First-principles data

Within r2SCAN+U+rVV10, KMgTiCl6 [C2/c, #15] is found to have an isochoric molar heat capacity at 50 K of 70.2 J/(mol K), an isochoric molar heat capacity at 100 K of 137.7 J/(mol K), an isochoric molar heat capacity at 200 K of 192.6 J/(mol K), an isochoric molar heat capacity at 298 K of 208.8 J/(mol K), an isochoric molar heat capacity at 600 K of 220.5 J/(mol K) and an isochoric molar heat capacity at 1000 K of 223.2 J/(mol K).

Na3AgS2 [Ibam] was studied in r2SCAN, where its isochoric molar heat capacity at 50 K equals 45.0 J/(mol K), its isochoric molar heat capacity at 100 K equals 94.2 J/(mol K), its isochoric molar heat capacity at 200 K equals 130.2 J/(mol K), its isochoric molar heat capacity at 298 K equals 140.4 J/(mol K), its isochoric molar heat capacity at 600 K equals 147.0 J/(mol K) and its isochoric molar heat capacity at 1000 K equals 148.8 J/(mol K).